DFT results

fully quasi-harmonic phonons in HSE06 (with r2SCAN's k-mesh correction) gives PrVO4 (I41/amd) a full-QHA orientation-averaged linear expansion coefficient α_L at 300 K with the HSE06 hybrid functional of 4.6 10⁻⁶/K.